Calculated properties

When Te vacancy in BaY2Te4 (Pnma) (site 4c at 0.37 0.25 0.53, in the growth that favours it most) is calculated with r²SCAN+rVV10 with HSE06 band edges (remark: further charges may be stable), the formation energy with the Fermi level at midgap is 0.77 eV. We ran r²SCAN with HSE06 band edges on interstitial O in RbZn2(HPO4)(PO4) (P-1) (in the growth that favours it most) and found that its formation energy with the Fermi level at midgap is 2.44 eV. When substitutional Sn on the In site in InCd$_2$AgS$_4$ (#121) (growth conditions giving the lowest defect formation energy) is calculated with r²SCAN+rVV10 with HSE06 band edges (remark: further charges may be stable), the formation energy with the Fermi level at midgap is 0.26 eV. We ran r²SCAN with HSE06 band edges on substitutional Mg on the In site in InLaS$_3$ (#62) (growth conditions giving the lowest defect formation energy) (remark: further charges may be stable) and found that its formation energy with the Fermi level at midgap is 0.32 eV. We ran r²SCAN+rVV10 with HSE06 band edges on substitutional P on the Si site in CdCuAgSiTe$_4$ (#82) (growth conditions giving the lowest defect formation energy) and found that its formation energy with the Fermi level at midgap is 1.49 eV. When Co on Sc's site in YScSe3 (C2/m) (site 2a at 0 0 0, in the growth that favours it most) is calculated with r²SCAN+rVV10 with HSE06 band edges, the formation energy with the Fermi level at midgap is 1.05 eV. We ran r²SCAN with HSE06 band edges on substitutional Cl on the O site in delafossite copper indium oxide (#166) (growth conditions giving the lowest defect formation energy) and found that its formation energy with the Fermi level at midgap is 2.34 eV. We ran r²SCAN+rVV10 with HSE06 band edges on substitutional P on the As site in Sr$_3$As$_4$ (#43) (16b (0.09 0.5 0.0), allowed μ$_i$ giving the lowest defect E$_{form}$) and found that its formation energy with the Fermi level at midgap is 0.06 eV. When substitutional Li on the Mg site in Pt$_2$PdMgO$_6$ (#65) (reservoirs: phases into which the host would decompose) is calculated with r²SCAN with HSE06 band edges, the formation energy with the Fermi level at midgap is 0.69 eV. When an Au vacancy in Au$_2$BaO$_4$ (#88) (reservoirs: phases into which the host would decompose) is calculated with r²SCAN with HSE06 band edges, the formation energy with the Fermi level at midgap is 4.03 eV. When a Mg vacancy in MgCu$_2$SiTeSe$_3$ (#8) (growth conditions giving the lowest defect formation energy) is calculated with r²SCAN with HSE06 band edges (remark: further charges may be stable), the formation energy with the Fermi level at midgap is 0.23 eV. When interstitial Zr in Zr$_3$O$_3$N$_2$ (#8) (growth conditions giving the lowest defect formation energy) is calculated with r²SCAN with HSE06 band edges (remark: further charges may be stable), the formation energy with the Fermi level at midgap is 1.06 eV. When substitutional Fe on the Si site in zincblende GeSi (growth conditions giving the lowest defect formation energy) is calculated with r²SCAN with HSE06 band edges (remark: further charges may be stable), the formation energy with the Fermi level at midgap is 2.81 eV. When substitutional O on the Sb site in IrSb$_2$ (#14) (Wyckoff site 4e at 0.16, 0.64, 0.32, growth conditions giving the lowest defect formation energy) is calculated with r²SCAN with HSE06 band edges, the formation energy with the Fermi level at midgap is 2.82 eV. We ran r²SCAN+rVV10 with HSE06 band edges on substitutional Br on the Te site in InSiTe$_3$ (#162) (growth conditions giving the lowest defect formation energy) (remark: further charges may be stable) and found that its formation energy with the Fermi level at midgap is 0.23 eV. We ran r²SCAN with HSE06 band edges on As on F's site in BaMgAsF (P4/nmm) (in the growth that favours it most) (remark: further charges may be stable) and found that its formation energy with the Fermi level at midgap is 2.95 eV.